AlMgBSiO$_x$ glass (Al:Mg:B:Si = 61:17:14:8) | r2SCAN+rVV10 (remark: a learned potential made the glass; this method failed its lab check; its conductivities tend to be low) | thermal conductivity at 100 K from Allen-Feldman theory: 0.519 W m⁻¹ K⁻¹ | thermal conductivity at 150 K from Allen-Feldman theory: 0.789 W m⁻¹ K⁻¹ | thermal conductivity at 200 K from Allen-Feldman theory: 0.988 W m⁻¹ K⁻¹ | thermal conductivity at 250 K from Allen-Feldman theory: 1.13 W m⁻¹ K⁻¹ | thermal conductivity at 400 K from Allen-Feldman theory: 1.37 W m⁻¹ K⁻¹ | thermal conductivity at 500 K from Allen-Feldman theory: 1.44 W m⁻¹ K⁻¹
amorphous Si69Al17Ca14 oxide | r2SCAN+rVV10 (remark: a learned potential made the glass; this method failed its lab check; its conductivities tend to be low) | thermal conductivity at 600 K from Allen-Feldman theory: 1.13 W m⁻¹ K⁻¹